Calculated properties

Y3Pd2Si3 (Cmcm), holes by HSE06 + SOC → Seebeck coefficient at 300 K and a carrier concentration of 1e+18 cm⁻³ 3 uV/K, Seebeck coefficient at 300 K and a carrier concentration of 1e+19 cm⁻³ 3 uV/K
Ba2SrTeO6 (R-3), n-type carriers by HSE06 + SOC → Seebeck coefficient at 300 K and a carrier concentration of 1e+18 cm⁻³ -389 uV/K, Seebeck coefficient at 300 K and a carrier concentration of 1e+19 cm⁻³ -200 uV/K, Seebeck coefficient at 300 K and a carrier concentration of 1e+20 cm⁻³ -61 uV/K
Bi3ScS6 (R-3), holes by HSE06 + SOC → Seebeck coefficient at 300 K and a carrier concentration of 1e+18 cm⁻³ 675 uV/K, Seebeck coefficient at 300 K and a carrier concentration of 1e+19 cm⁻³ 477 uV/K, Seebeck coefficient at 300 K and a carrier concentration of 1e+20 cm⁻³ 280 uV/K, Seebeck coefficient at 300 K and a carrier concentration of 1e+21 cm⁻³ 93 uV/K
LiCuO (I4/mmm), n-type carriers by HSE06 + SOC → Seebeck coefficient at 300 K and a carrier concentration of 1e+18 cm⁻³ -485 uV/K, Seebeck coefficient at 300 K and a carrier concentration of 1e+19 cm⁻³ -290 uV/K, Seebeck coefficient at 300 K and a carrier concentration of 1e+20 cm⁻³ -119 uV/K, Seebeck coefficient at 300 K and a carrier concentration of 1e+21 cm⁻³ -30 uV/K
Sr3BiN (Pm-3m), electrons by HSE06 + SOC → Seebeck coefficient at 300 K and a carrier concentration of 1e+18 cm⁻³ -394 uV/K, Seebeck coefficient at 300 K and a carrier concentration of 1e+19 cm⁻³ -207 uV/K, Seebeck coefficient at 300 K and a carrier concentration of 1e+20 cm⁻³ -76 uV/K
BaAgAuSe2 (Cmme), electrons by r2SCAN + SOC (remark: The undoped crystal's own electrons and holes change the coefficient by 10 μV/K or more up to 10¹⁸ per cm³ at 900 K, and the second set's often at heavier doping and lower temperature too. Those values hang on the gap, and on giving electrons and holes the same relaxation time. r2SCAN usually makes a gap too narrow. HSE06 gives these bands a gap of 1.26 eV) → Seebeck coefficient at 300 K and a carrier concentration of 1e+18 cm⁻³ -499 uV/K, Seebeck coefficient at 300 K and a carrier concentration of 1e+19 cm⁻³ -304 uV/K, Seebeck coefficient at 300 K and a carrier concentration of 1e+20 cm⁻³ -130 uV/K, Seebeck coefficient at 300 K and a carrier concentration of 1e+21 cm⁻³ -48 uV/K
C3H4KN7O (P21), n-type carriers by HSE06 + SOC (remark: The electrons are so heavy that they may hop rather than move in bands, which the calculation assumes) → Seebeck coefficient at 300 K and a carrier concentration of 1e+18 cm⁻³ -667 uV/K, Seebeck coefficient at 300 K and a carrier concentration of 1e+19 cm⁻³ -469 uV/K, Seebeck coefficient at 300 K and a carrier concentration of 1e+20 cm⁻³ -275 uV/K, Seebeck coefficient at 300 K and a carrier concentration of 1e+21 cm⁻³ -114 uV/K
P2S7 (P-1), n-type carriers by r2SCAN + SOC → Seebeck coefficient at 300 K and a carrier concentration of 1e+18 cm⁻³ -576 uV/K, Seebeck coefficient at 300 K and a carrier concentration of 1e+19 cm⁻³ -378 uV/K, Seebeck coefficient at 300 K and a carrier concentration of 1e+20 cm⁻³ -185 uV/K, Seebeck coefficient at 300 K and a carrier concentration of 1e+21 cm⁻³ -64 uV/K
LaOBr (P4/nmm), n-type carriers by r2SCAN + SOC → Seebeck coefficient at 300 K and a carrier concentration of 1e+18 cm⁻³ -480 uV/K, Seebeck coefficient at 300 K and a carrier concentration of 1e+19 cm⁻³ -285 uV/K, Seebeck coefficient at 300 K and a carrier concentration of 1e+20 cm⁻³ -115 uV/K, Seebeck coefficient at 300 K and a carrier concentration of 1e+21 cm⁻³ -24 uV/K
In2AlSb3 (I-4m2), holes by r2SCAN + SOC (remark: The undoped crystal's own electrons and holes change the coefficient by 10 μV/K or more up to 10¹⁹ per cm³ at 900 K, and the second set's often at heavier doping and lower temperature too. Those values hang on the gap, and on giving electrons and holes the same relaxation time. r2SCAN usually makes a gap too narrow. HSE06 gives these bands a gap of 0.70 eV) → Seebeck coefficient at 300 K and a carrier concentration of 1e+18 cm⁻³ 354 uV/K, Seebeck coefficient at 300 K and a carrier concentration of 1e+19 cm⁻³ 198 uV/K, Seebeck coefficient at 300 K and a carrier concentration of 1e+20 cm⁻³ 80 uV/K
pyrite-type GeN2, n-type carriers by r2SCAN + SOC → Seebeck coefficient at 300 K and a carrier concentration of 1e+18 cm⁻³ -594 uV/K, Seebeck coefficient at 300 K and a carrier concentration of 1e+19 cm⁻³ -396 uV/K, Seebeck coefficient at 300 K and a carrier concentration of 1e+20 cm⁻³ -207 uV/K, Seebeck coefficient at 300 K and a carrier concentration of 1e+21 cm⁻³ -67 uV/K
Li3CuO3 (P42/mnm), n-type carriers by HSE06 + SOC → Seebeck coefficient at 300 K and a carrier concentration of 1e+18 cm⁻³ -629 uV/K, Seebeck coefficient at 300 K and a carrier concentration of 1e+19 cm⁻³ -431 uV/K, Seebeck coefficient at 300 K and a carrier concentration of 1e+20 cm⁻³ -240 uV/K, Seebeck coefficient at 300 K and a carrier concentration of 1e+21 cm⁻³ -89 uV/K
Bi2AsS2 (C2/m), n-type carriers by r2SCAN + SOC (remark: The undoped crystal's own electrons and holes change the coefficient by 10 μV/K or more up to 10¹⁹ per cm³ at 300 K, up to 10²⁰ at 600 K and up to 10²⁰ at 900 K, and the second set's often at heavier doping and lower temperature too. Those values hang on the gap, and on giving electrons and holes the same relaxation time. r2SCAN usually makes a gap too narrow. HSE06 gives these bands a gap of 0.12 eV) → Seebeck coefficient at 300 K and a carrier concentration of 1e+18 cm⁻³ -70 uV/K, Seebeck coefficient at 300 K and a carrier concentration of 1e+19 cm⁻³ -197 uV/K, Seebeck coefficient at 300 K and a carrier concentration of 1e+20 cm⁻³ -94 uV/K, Seebeck coefficient at 300 K and a carrier concentration of 1e+21 cm⁻³ -28 uV/K
AgZn2BO4 (I-42m), n-type carriers by r2SCAN + SOC (remark: The undoped crystal's own electrons and holes change the coefficient by 10 μV/K or more up to 10¹⁸ per cm³ at 900 K, and the second set's often at heavier doping and lower temperature too. Those values hang on the gap, and on giving electrons and holes the same relaxation time. r2SCAN usually makes a gap too narrow. HSE06 gives these bands a gap of 2.09 eV) → Seebeck coefficient at 300 K and a carrier concentration of 1e+18 cm⁻³ -341 uV/K, Seebeck coefficient at 300 K and a carrier concentration of 1e+19 cm⁻³ -158 uV/K, Seebeck coefficient at 300 K and a carrier concentration of 1e+20 cm⁻³ -45 uV/K
Cu2InAlS4 (I-4), holes by r2SCAN + SOC (remark: The undoped crystal's own electrons and holes change the coefficient by 10 μV/K or more up to 10¹⁸ per cm³ at 900 K, and the second set's often at heavier doping and lower temperature too. Those values hang on the gap, and on giving electrons and holes the same relaxation time. r2SCAN usually makes a gap too narrow. HSE06 gives these bands a gap of 2.06 eV) → Seebeck coefficient at 300 K and a carrier concentration of 1e+18 cm⁻³ 650 uV/K, Seebeck coefficient at 300 K and a carrier concentration of 1e+19 cm⁻³ 453 uV/K, Seebeck coefficient at 300 K and a carrier concentration of 1e+20 cm⁻³ 266 uV/K, Seebeck coefficient at 300 K and a carrier concentration of 1e+21 cm⁻³ 111 uV/K
K2AgTaS4 (Fddd), electrons by r2SCAN + SOC → Seebeck coefficient at 300 K and a carrier concentration of 1e+18 cm⁻³ -645 uV/K, Seebeck coefficient at 300 K and a carrier concentration of 1e+19 cm⁻³ -447 uV/K, Seebeck coefficient at 300 K and a carrier concentration of 1e+20 cm⁻³ -256 uV/K, Seebeck coefficient at 300 K and a carrier concentration of 1e+21 cm⁻³ -96 uV/K
YbMgSn (P-62m), electrons by r2SCAN + SOC (remark: The undoped crystal's own electrons and holes change the coefficient by 10 μV/K or more up to 10²⁰ per cm³ at 300 K, up to 10²¹ at 600 K and up to 10²¹ at 900 K, and the second set's often at heavier doping and lower temperature too. Those values hang on the overlap, and on giving electrons and holes the same relaxation time. r2SCAN can close a real gap) → Seebeck coefficient at 300 K and a carrier concentration of 1e+18 cm⁻³ -106 uV/K, Seebeck coefficient at 300 K and a carrier concentration of 1e+19 cm⁻³ -106 uV/K, Seebeck coefficient at 300 K and a carrier concentration of 1e+20 cm⁻³ -105 uV/K, Seebeck coefficient at 300 K and a carrier concentration of 1e+21 cm⁻³ -82 uV/K
Sr3AgSbO6 (R-3c), n-type carriers by HSE06 + SOC → Seebeck coefficient at 300 K and a carrier concentration of 1e+18 cm⁻³ -368 uV/K, Seebeck coefficient at 300 K and a carrier concentration of 1e+19 cm⁻³ -181 uV/K, Seebeck coefficient at 300 K and a carrier concentration of 1e+20 cm⁻³ -53 uV/K
La2NCl3 (Ibam), holes by HSE06 + SOC → Seebeck coefficient at 300 K and a carrier concentration of 1e+18 cm⁻³ 614 uV/K, Seebeck coefficient at 300 K and a carrier concentration of 1e+19 cm⁻³ 419 uV/K, Seebeck coefficient at 300 K and a carrier concentration of 1e+20 cm⁻³ 241 uV/K, Seebeck coefficient at 300 K and a carrier concentration of 1e+21 cm⁻³ 118 uV/K
BaSn2O3 (C2/c), holes by r2SCAN + SOC → Seebeck coefficient at 300 K and a carrier concentration of 1e+18 cm⁻³ 555 uV/K, Seebeck coefficient at 300 K and a carrier concentration of 1e+19 cm⁻³ 357 uV/K, Seebeck coefficient at 300 K and a carrier concentration of 1e+20 cm⁻³ 165 uV/K, Seebeck coefficient at 300 K and a carrier concentration of 1e+21 cm⁻³ 36 uV/K
Sr4GaTaO8 (Cmmm), n-type carriers by HSE06 + SOC → Seebeck coefficient at 300 K and a carrier concentration of 1e+18 cm⁻³ -539 uV/K, Seebeck coefficient at 300 K and a carrier concentration of 1e+19 cm⁻³ -343 uV/K, Seebeck coefficient at 300 K and a carrier concentration of 1e+20 cm⁻³ -160 uV/K, Seebeck coefficient at 300 K and a carrier concentration of 1e+21 cm⁻³ -62 uV/K
Ag(XeF2)2(PF6) (I4/mcm), p-type carriers by HSE06 + SOC → Seebeck coefficient at 300 K and a carrier concentration of 1e+18 cm⁻³ 618 uV/K, Seebeck coefficient at 300 K and a carrier concentration of 1e+19 cm⁻³ 420 uV/K, Seebeck coefficient at 300 K and a carrier concentration of 1e+20 cm⁻³ 222 uV/K, Seebeck coefficient at 300 K and a carrier concentration of 1e+21 cm⁻³ 50 uV/K
ZnTe (P63mc), n-type carriers by HSE06 + SOC → Seebeck coefficient at 300 K and a carrier concentration of 1e+18 cm⁻³ -227 uV/K, Seebeck coefficient at 300 K and a carrier concentration of 1e+19 cm⁻³ -81 uV/K, Seebeck coefficient at 300 K and a carrier concentration of 1e+20 cm⁻³ -56 uV/K
theta-Al2O3, n-type carriers by HSE06 + SOC → Seebeck coefficient at 300 K and a carrier concentration of 1e+18 cm⁻³ -372 uV/K, Seebeck coefficient at 300 K and a carrier concentration of 1e+19 cm⁻³ -184 uV/K, Seebeck coefficient at 300 K and a carrier concentration of 1e+20 cm⁻³ -54 uV/K
Ag2S (Cmcm), p-type carriers by r2SCAN + SOC → Seebeck coefficient at 300 K and a carrier concentration of 1e+18 cm⁻³ 624 uV/K, Seebeck coefficient at 300 K and a carrier concentration of 1e+19 cm⁻³ 426 uV/K, Seebeck coefficient at 300 K and a carrier concentration of 1e+20 cm⁻³ 233 uV/K, Seebeck coefficient at 300 K and a carrier concentration of 1e+21 cm⁻³ 84 uV/K
Tl3NbS4 (I-43m), p-type carriers by r2SCAN + SOC → Seebeck coefficient at 300 K and a carrier concentration of 1e+18 cm⁻³ 652 uV/K, Seebeck coefficient at 300 K and a carrier concentration of 1e+19 cm⁻³ 454 uV/K, Seebeck coefficient at 300 K and a carrier concentration of 1e+20 cm⁻³ 260 uV/K, Seebeck coefficient at 300 K and a carrier concentration of 1e+21 cm⁻³ 92 uV/K
AgAl3As2Se2 (P-4m2), p-type carriers by HSE06 + SOC → Seebeck coefficient at 300 K and a carrier concentration of 1e+18 cm⁻³ 526 uV/K, Seebeck coefficient at 300 K and a carrier concentration of 1e+19 cm⁻³ 339 uV/K, Seebeck coefficient at 300 K and a carrier concentration of 1e+20 cm⁻³ 189 uV/K, Seebeck coefficient at 300 K and a carrier concentration of 1e+21 cm⁻³ 73 uV/K
NaInW2O8 (P2/c), n-type carriers by r2SCAN + SOC (remark: The electrons are so heavy that they may hop rather than move in bands, which the calculation assumes) → Seebeck coefficient at 300 K and a carrier concentration of 1e+18 cm⁻³ -777 uV/K, Seebeck coefficient at 300 K and a carrier concentration of 1e+19 cm⁻³ -578 uV/K, Seebeck coefficient at 300 K and a carrier concentration of 1e+20 cm⁻³ -380 uV/K, Seebeck coefficient at 300 K and a carrier concentration of 1e+21 cm⁻³ -179 uV/K
LaBiO4 (I41/a), p-type carriers by r2SCAN + SOC → Seebeck coefficient at 300 K and a carrier concentration of 1e+18 cm⁻³ 769 uV/K, Seebeck coefficient at 300 K and a carrier concentration of 1e+19 cm⁻³ 570 uV/K, Seebeck coefficient at 300 K and a carrier concentration of 1e+20 cm⁻³ 372 uV/K, Seebeck coefficient at 300 K and a carrier concentration of 1e+21 cm⁻³ 176 uV/K
Bi2WO4(TeO3)2 (C2/c), n-type carriers by r2SCAN + SOC → Seebeck coefficient at 300 K and a carrier concentration of 1e+18 cm⁻³ -594 uV/K, Seebeck coefficient at 300 K and a carrier concentration of 1e+19 cm⁻³ -396 uV/K, Seebeck coefficient at 300 K and a carrier concentration of 1e+20 cm⁻³ -204 uV/K
ordered Mg0.5Zn0.5Se (Pmn21), p-type carriers by r2SCAN + SOC → Seebeck coefficient at 300 K and a carrier concentration of 1e+18 cm⁻³ 538 uV/K, Seebeck coefficient at 300 K and a carrier concentration of 1e+19 cm⁻³ 344 uV/K, Seebeck coefficient at 300 K and a carrier concentration of 1e+20 cm⁻³ 172 uV/K, Seebeck coefficient at 300 K and a carrier concentration of 1e+21 cm⁻³ 50 uV/K
TaNiP (Pnma), n-type carriers by r2SCAN + SOC (remark: The undoped crystal's own electrons and holes change the coefficient by 10 μV/K or more up to 10²⁰ per cm³ at 300 K, up to 10²¹ at 600 K and up to 10²¹ at 900 K, and the second set's often at heavier doping and lower temperature too. Those values, of which some even have their sign reversed, hang on the overlap, and on giving electrons and holes the same relaxation time. r2SCAN can close a real gap. HSE06 gives these bands no gap) → Seebeck coefficient at 300 K and a carrier concentration of 1e+18 cm⁻³ 23 uV/K, Seebeck coefficient at 300 K and a carrier concentration of 1e+19 cm⁻³ 22 uV/K, Seebeck coefficient at 300 K and a carrier concentration of 1e+20 cm⁻³ 13 uV/K, Seebeck coefficient at 300 K and a carrier concentration of 1e+21 cm⁻³ -44 uV/K